Simulation summary

| Crystal | Space group | Method | Result |
|---|---|---|---|
| orthorhombic Sr3GeAs4 | Pnma, #62 | r2SCAN+rVV10 | hole mass (along b) 0.14 m_e; hole mass (along c) 0.73 m_e; hole mass (along a) 1.8 m_e |
| triclinic C16H13NO7Zn | P-1, #2 | r2SCAN+rVV10 | hole mass (at 6° from a) 1.1 m_e; hole mass (at 2° from c) 7.5 m_e |
| rhombohedral PuU3Cs2O12 | R-3m, #166 | DFT (r2SCAN) | hole mass (along c) 39 m_e |
| trigonal SnInTbCl6 | P312, #149 | r2SCAN+rVV10 | hole mass (in the ab plane) 1.2 m_e; hole mass (along c) 3.3 m_e |
| C5H12N2O3 | P2/c | r2SCAN+rVV10 | hole mass (along b) 1.9 m_e; hole mass (at 19° from a) 8.5 m_e; hole mass (at 19° from the normal to the ab plane) 33 m_e |
| orthorhombic Sb4S5Cl2 | Pnma, #62 | r2SCAN+rVV10 | hole mass (along c) 0.77 m_e; hole mass (along a) 1.3 m_e; hole mass (along b) 2.7 m_e |
| trigonal zinc metavanadate | P-31m, #162 | DFT (r2SCAN) | hole mass (in the ab plane) 2.3 m_e; hole mass (along c) 0.66 m_e |
| Na4PmTb3S8 | R-3m | DFT (r2SCAN) | hole mass (in the ab plane) 1.1 m_e; hole mass (along c) 1.6 m_e |
| orthorhombic AgN3O4 | Pbca, #61 | DFT (r2SCAN) | hole mass (along b) 2.6 m_e; hole mass (along c) 11 m_e |
| triclinic rubidium hexafluorocobaltate(III) | P-1, #2 | r2SCAN+U | hole mass (along c) 32 m_e |
| SnO(SO4) | C2/c | DFT (r2SCAN) | hole mass (at 7° from c) 2.9 m_e; hole mass (at 7° from the normal to the bc plane) 14 m_e |
| monoclinic Mn5NaBr12 | C2/m, #12 | r2SCAN+U+rVV10 | hole mass (along [101]) 16 m_e; hole mass (along b) 36 m_e; hole mass (at 24° from the normal to the bc plane) 40 m_e |
| AgMg2NpO6 | R3 | DFT (r2SCAN) | hole mass (in the ab plane) 11 m_e; hole mass (along c) 7.3 m_e |
| trigonal ErGdRb2S4 | P-3m1, #164 | r2SCAN+rVV10 | hole mass (in the ab plane) 0.76 m_e |
| trigonal CsFe3Se2O6F6 | P-3m1, #164 | r2SCAN+U | hole mass (in the ab plane) 1.2 m_e |
| orthorhombic MoTbB4 | Pbam, #55 | DFT (r2SCAN) | hole mass (along c) 0.24 m_e; hole mass (along a) 0.51 m_e; hole mass (along b) 1.9 m_e |
| tetragonal SnMgAg2Te4 | I-42m, #121 | r2SCAN+rVV10 | hole mass (in the ab plane) 0.48 m_e; hole mass (along c) 0.61 m_e |
| monoclinic AuMnBr6 | C2/m, #12 | r2SCAN+U+rVV10 | hole mass (at 5° from [101]) 2.1 m_e; hole mass (along b) 2.9 m_e; hole mass (at 13° from [10−1]) 4.6 m_e |
| C16H16Cl2O2Sn | Cc | r2SCAN+rVV10 | hole mass (at 20° from [10−1]) 8.2 m_e; hole mass (along b) 28 m_e; hole mass (at 14° from [101]) 37 m_e |
| ThOI | R-3m | r2SCAN+rVV10 | hole mass (in the ab plane) 1.6 m_e; hole mass (along c) 8.0 m_e |
| orthorhombic zinc phosphinate | Pmma, #51 | r2SCAN+rVV10 | hole mass (along c) 1.6 m_e; hole mass (along a) 2.7 m_e; hole mass (along b) 5.5 m_e |
| orthorhombic USr2S4 | Pbam, #55 | r2SCAN+rVV10 | hole mass (along c) 1.2 m_e; hole mass (along a) 13 m_e |
| rhombohedral BiCsO3 | R-3, #148 | DFT (r2SCAN) | hole mass (in the ab plane) 10 m_e; hole mass (along c) 9.4 m_e |
| C13H15ClN2O | P21 | r2SCAN+rVV10 | hole mass (along b) 4.7 m_e; hole mass (at 2° from a) 23 m_e |
| CaMn(SeO4)2 | R-3 | r2SCAN+U | hole mass (in the ab plane) 4.3 m_e; hole mass (along c) 20 m_e |
| rhombohedral magnesium telluride | R-3m, #166 | r2SCAN+rVV10 | hole mass (in the ab plane) 3.4 m_e; hole mass (along c) 0.30 m_e |
| monoclinic lithium tetrabromogallate | P2_1/c, #14 | r2SCAN+rVV10 | hole mass (along b) 2.4 m_e; hole mass (at 12° from the normal to the bc plane) 6.1 m_e; hole mass (at 12° from c) 10 m_e |
| monoclinic WH2Br6 | C2/c, #15 | r2SCAN+U+rVV10 | hole mass (along c) 1.1 m_e |
| monoclinic C10H4O2S2 | P2_1/c, #14 | r2SCAN+rVV10 | hole mass (at 3° from c) 2.2 m_e; hole mass (along b) 2.7 m_e; hole mass (at 3° from the normal to the bc plane) 45 m_e |
| triclinic C35H24Cu2N2O14 | P-1, #2 | r2SCAN+rVV10 | hole mass (along a) 1.1 m_e |
| orthorhombic ThMnSe3 | Cmcm, #63 | DFT (r2SCAN) | hole mass (along c) 0.24 m_e; hole mass (along a) 0.87 m_e; hole mass (along b) 1.5 m_e |
| orthorhombic NiRb2S2 | Immm, #71 | r2SCAN+rVV10 | hole mass (along a) 1.3 m_e; hole mass (along b) 2.4 m_e; hole mass (along c) 21 m_e |